DFT results

## PbGe in F-43m
AM05 results
cell volume (Z = 4): 260.5 Å³
volume per atom: 32.56 Å³

## GaTaO<sub>4</sub> in P3<sub>1</sub>21
MACE-MPA-0 (machine-learned potential) results
unit cell volume: 328.2 Å³
number of formula units Z: 3